formula  symmetry  system  functional  formation energy in the +1 charge state with the Fermi level at the valence band maximum [eV]  formation energy in the 0 charge state with the Fermi level at the valence band maximum [eV]  formation energy in the -1 charge state with the Fermi level at the valence band maximum [eV]
K₆O₇Si₂  P2₁/c, no. 14  silicon-site arsenic, at the chemical potential limit most favorable to the defect  r2SCAN with HSE06 band edges  -1.63  1.95  5.02
Ac₂BiRb₃S₆  C2/m, no. 12  interstitial hydrogen, at the chemical potential limit most favorable to the defect  r2SCAN+rVV10 with HSE06 band edges  -0.37  2.19  3.90